DFT results

Within DFT (PBEsol), orthorhombic Nb4Pd5Pt [Amm2] is found to have a computed VBM–CBM gap of 0.00 eV. The (10-10) face of hexagonal CdS (cadmium(II) sulfide) [P6_3mc] (a half-occupied layer of Cd2S2 termination above CdS, from the bulk band edges) was studied in HSE06 hybrid DFT, where its surface ionisation energy equals 6.83 eV. In the lab, CdS (phase not stated) shows a surface ionisation energy of 7.26 eV (photothreshold).